We ran DFT (r2SCAN) on Cu₂BN (R3m) and found that its shear modulus is 52 GPa and its Young's modulus is 129 GPa.

We ran DFT-PBEsol on monoclinic Pt₃Si(110) surface (film thickness 9.1 Å) and found that its computed band gap is 0.00 eV.

We ran DFT (r2SCAN) on BaGa₂ (Imma) and found that its elastic constant (C11) is 67.7 GPa, its elastic constant (C12) is 20.6 GPa, its elastic constant (C13) is 23.4 GPa, its elastic constant (C22) is 89.3 GPa, its elastic constant (C23) is 29.1 GPa and its elastic constant (C33) is 48.7 GPa.

We ran DFT (r2SCAN) on a neutral Ca interstitial in Ca₅CoO₆ (C2/m) (36 atoms/cell) and found that its largest shift of a host atom is 2.479 Å.

When KYGe₂Cl₈ (P1̄) is calculated with r2SCAN+rVV10, the nearest neighbours (Ge–Cl) is 2.29 Å, the nearest neighbours (Y–Cl) is 2.60 Å and the nearest neighbours (K–Cl) is 3.03 Å.

When MgCuIn (Pnma) is calculated with DFT (r2SCAN), the states at the Fermi level is 0.31 per eV per atom.

When Sc₂Mn₅B₄ (Fmmm) is calculated with DFT (r2SCAN), the interband ε2 (0.5 eV) is 38, the interband ε2 (0.75 eV) is 36, the interband ε2 (1 eV) is 33, the interband ε2 (1.25 eV) is 27, the interband ε2 (1.5 eV) is 27 and the interband ε2 (2 eV) is 20.

We ran DFT (r2SCAN) on SrCuN (Pnma) and found that its elastic constant (C11) is 114 GPa, its elastic constant (C12) is 47.8 GPa, its elastic constant (C13) is 57.0 GPa, its elastic constant (C22) is 113 GPa, its elastic constant (C23) is 57.2 GPa and its elastic constant (C33) is 116 GPa.